compound; symmetry; case; method; remark; result
monoclinic LaBi3Se6; P21/m, no. 11; H_i; DFT-HSE06; -; "transition level above valence band (+1/-1) 1.15 eV; transition level below conduction band (+1/-1) 0.42 eV"
cubic ZrRuFeSn; F-43m, no. 216; -; DFT (LDA); without LO-TO splitting; highest zone-center phonon 228 cm-1
orthorhombic Zr2Au2Ga3; Cmcm, no. 63; -; DFT-r2SCAN; -; states at Fermi level with spin-orbit coupling 0.38 per eV per atom
CuAu4Zn2Sn; R-3m; -; DFT-r2SCAN; -; "reflectance (450 nm) 72 %; reflectance (550 nm) 77 %; reflectance (633 nm) 83 %; reflectance (650 nm) 84 %"
tetragonal ScTiSb; I4/mmm, no. 139; -; DFT-r2SCAN; -; sizes of spin moments (with spin-orbit coupling, Ti) 1.08 μB
monoclinic Ba3Zn4Ge2; C2/m, no. 12; -; PET-MAD-S 1.6 (machine-learned potential); -; bulk modulus 38 GPa
monoclinic Ca3Fe6Sn2O16; Pm, no. 6; -; r2SCAN+U; -; electron effective mass 2.80 m_e
Hf3N4; C2/m; interstitial Hf; r2SCAN with HSE06 band edges; further charges may be stable; "transition level above valence band (+4/+3) 1.61 eV; transition level below conduction band (+4/+3) 0.28 eV; transition level above valence band (+3/+2) 1.63 eV; transition level below conduction band (+3/+2) 0.25 eV; transition level above valence band (+2/+1) 1.87 eV; transition level below conduction band (+2/+1) 0.02 eV"
Sr3AgPtO6; R-3c; -; DFT-r2SCAN; -; formation energy -1.98 eV/atom
amorphous Ga0.75Ge0.25Ox; -; -; r2SCAN+rVV10; a learned potential made the glass; "electronic dielectric constant 3.42; static dielectric constant 10.9"
orthorhombic Bi3GaS6; Cmc21, no. 36; H_i, in the growth limit that most favours this defect; r2SCAN+rVV10 with HSE06 band edges; -; "formation energy with Fermi level at valence band top (charge +1) -0.46 eV; formation energy with Fermi level at valence band top (charge -1) 2.83 eV"
half-Heusler TiPtGe; F-43m, no. 216; N_Ge; r2SCAN with HSE06 band edges; -; "transition level above valence band (-2/-3) 0.95 eV; transition level below conduction band (-2/-3) 0.68 eV"
monoclinic K2CeCdO4; P2/m, no. 10; -; DFT-r2SCAN; -; "energy above hull 23 meV/atom; cohesive energy 4.54 eV/atom; density 5.08 g/cm³"
chalcanthite (CuSO4·5H2O); -; -; r2SCAN+rVV10; -; electron mass (at 15° from [110]) 39 m_e
cubic Ga4AsP3; P-43m, no. 215; free carriers (electrons); HSE06 + SOC; -; "Seebeck coefficient at 300 K (doping 1e+18 per cm³) -348 μV/K; Seebeck coefficient at 300 K (doping 1e+19 per cm³) -167 μV/K; Seebeck coefficient at 300 K (doping 1e+20 per cm³) -68 μV/K; Seebeck coefficient at 300 K (doping 1e+21 per cm³) -60 μV/K"
La5Zn2O2; Ima2; -; r2SCAN+rVV10; -; bulk modulus 59 GPa
InGaP2(100) (P-4m2) [zincblende (110)] grown on K2HgO2(001) (I4/mmm); -; -; r2SCAN+rVV10; -; "work of separation 0.225 J/m²; shortest distance across 3.19 Å; interface dipole 0.895 eV"
tetragonal VMo2O6; P42/mnm, no. 136; -; r2SCANh; -; "density 5.89 g/cm³; energy above competing phases 31 meV/atom"
triclinic Mg2SnVO6; P1, no. 1; -; r2SCAN+U; -; "energy above hull 52 meV/atom; density 4.97 g/cm³; formation energy with spin-orbit coupling -2.524 eV/atom"
Ba3Sr12In; P4/mmm; -; DFT-r2SCAN; -; volume 54.1 Å³/atom
triclinic C28H36N2O4S2; P-1, no. 2; -; r2SCAN+rVV10; -; "mean Bader basin volume (C) 8.5 Å³; mean Bader basin volume (H) 6.6 Å³; mean Bader basin volume (O) 17.8 Å³; mean Bader basin volume (N) 11.1 Å³; mean Bader basin volume (S) 22.8 Å³"
AgMo6Te6; C2/m; (10-1) surface, ending in Te over Te, Ag and Mo; r2SCAN+rVV10; -; work function 4.46 eV
orthorhombic Nb2Sb2S7; Imm2, no. 44; -; r2SCAN+rVV10; -; bulk modulus 25 GPa
hexagonal molybdenum diselenide; P-6m2, no. 187; -; r2SCAN and r2SCAN+rVV10; signs depend on the cell's orientation; electrons' part of the Pockels coefficient (r22) -0.08 pm/V